First-principles data

r²SCAN with HSE06 band edges predicts that $\mathrm{O_{S}}$ in TaKS$_{5}$ (P2$_{1}$/c) (crystallographic site 4e, x/a = 0.2, y/b = 0.22, z/c = 0.81) has a zero-phonon transition energy for hole capture by the q = -2 defect of 1.43 eV, a Franck–Condon shift for hole capture at charge -2 of 0.29 eV, a ⟨ħω⟩ (h⁺ capture, initial q = -2) of 26 meV, a classical barrier for nonradiative hole capture in charge state -2 of 1.10 eV, a photoluminescence peak energy for radiative recombination of a valence-band hole with the defect in charge state -2 of 1.14 eV and a photoluminescence linewidth at 300 K for recombination of a valence-band hole with the defect in charge state -2 of 0.30 eV.
r²SCAN with HSE06 band edges gives $\mathrm{F_{O}}$ in Li$_{3}$SbO$_{4}$ (lithium orthoantimonate) (P2/c) (4g site at (0.26, 0.14, 0.02)) a zero-phonon transition energy for hole capture by the q = -1 defect of 3.71 eV, a Franck–Condon shift for hole capture at charge -1 of 1.39 eV, a ⟨ħω⟩ (h⁺ capture, initial q = -1) of 63 meV, a lower bound on the electron–phonon coupling strength (Huang–Rhys S) for hole capture at defect charge -1 of 22.0, a classical barrier for nonradiative hole capture in charge state -1 of 0.97 eV and a photoluminescence peak energy for radiative recombination of a valence-band hole with the defect in charge state -1 of 2.32 eV.
r²SCAN with HSE06 band edges predicts that $\mathrm{Sb_{Ge}}$ in MgBa$_{2}$Ge$_{2}$O$_{7}$ (P$\bar{4}$2$_{1}$m) has a zero-phonon transition energy for hole capture by the q = 0 defect of 3.35 eV, a Franck–Condon shift for hole capture at charge 0 of 1.60 eV, a ⟨ħω⟩ (h⁺ capture, initial q = 0) of 52 meV, a lower bound on the electron–phonon coupling strength (Huang–Rhys S) for hole capture at defect charge 0 of 31.0, a classical barrier for nonradiative hole capture in charge state 0 of 0.48 eV and a photoluminescence peak energy for radiative recombination of a valence-band hole with the defect in charge state 0 of 1.75 eV.
r²SCAN with HSE06 band edges predicts that $\mathrm{F_{i}}$ in ZnInGaO$_{4}$ (indium gallium zinc oxide) (R3m) (remark: further charges may be stable) has a zero-phonon transition energy for electron capture by the q = 0 defect of 1.97 eV, a lattice relaxation energy for electron capture by the 0 charge state of 0.94 eV, an average phonon energy ⟨ħω⟩ for electron trapping at a defect of charge 0 of 53 meV, a lower bound on the Huang–Rhys factor S for electron capture in charge state 0 of 17.7, a classical barrier for electron capture by multiphonon emission at a center of charge 0 of 0.28 eV and an emission peak energy for radiative electron capture in charge state 0 of 1.03 eV.
r²SCAN with HSE06 band edges predicts that Mg on La's site in La2TiO5 (Pnma) (site 4c at 0.1 0.25 0.22) (remark: further charges may be stable) has a zero-phonon transition energy for electron capture by the q = 0 defect of 3.96 eV.
r²SCAN with HSE06 band edges predicts that Sn vacancy in Be2SnSiAs4 (I-4) (remark: further charges may be stable) has a zero-phonon transition energy for electron capture by the q = +1 defect of 0.84 eV, a lattice relaxation energy for electron capture by the +1 charge state of 0.37 eV, an emission peak energy for radiative electron capture in charge state +1 of 0.47 eV and a full width at half maximum of the emission band at 300 K for electron capture at charge +1 of 0.34 eV.
HSE06 hybrid DFT gives S on Cd's site in zinc-blende CdS (F-43m) (remark: further charges may be stable) a zero-phonon transition energy for electron capture by the q = +1 defect of 1.19 eV, a lattice relaxation energy for electron capture by the +1 charge state of 0.42 eV, an average phonon energy ⟨ħω⟩ for electron trapping at a defect of charge +1 of 27 meV, a classical barrier for electron capture by multiphonon emission at a center of charge +1 of 0.36 eV, an emission peak energy for radiative electron capture in charge state +1 of 0.77 eV and a full width at half maximum of the emission band at 300 K for electron capture at charge +1 of 0.36 eV.
r²SCAN with HSE06 band edges predicts that $\mathrm{Cl_{O}}$ in scheelite-type barium molybdate (I4$_{1}$/a) has a zero-phonon transition energy for hole capture by the q = 0 defect of 3.64 eV, a Franck–Condon shift for hole capture at charge 0 of 0.89 eV, a ⟨ħω⟩ (h⁺ capture, initial q = 0) of 75 meV, a lower bound on the electron–phonon coupling strength (Huang–Rhys S) for hole capture at defect charge 0 of 11.9, a classical barrier for nonradiative hole capture in charge state 0 of 2.11 eV and a photoluminescence peak energy for radiative recombination of a valence-band hole with the defect in charge state 0 of 2.74 eV.